Task: estimate the HSE06 hybrid DFT result for KOs2O6 (Fd-3m).
Answer: spin moment per Os atom 1.06 μ_B